Computed values

r²SCAN and r²SCAN+rVV10 run on MgTe (Fm-3m) finished: electronic contribution to the dielectric constant = 7.51, ε_ionic = 14.1, optical refractive index = 2.74, birefringence δ = 0.000, sub-bandgap reflectance = 0.216, αe = 8.50 Å³ per formula unit
r2SCAN run on thortveitite-type zinc pyrovanadate finished: electronic contribution to the dielectric constant = 4.85, ε_ionic = 36.7, optical refractive index = 2.20, birefringence δ = 0.086, sub-bandgap reflectance = 0.141, αe = 17.9 Å³ per formula unit
PBE0 run on K2B4O7 (P-1) finished: electronic contribution to the dielectric constant = 2.31, lowest optical phonon frequency at Γ = 51 cm^-1, maximum zone-center phonon frequency with LO-TO splitting = 1472 cm^-1
HSE06 run on Janus SnSeS finished: electronic contribution to the dielectric constant = 7.52, optical refractive index = 2.74, birefringence δ = 0.514, sub-bandgap reflectance = 0.217, αe = 12.1 Å³ per formula unit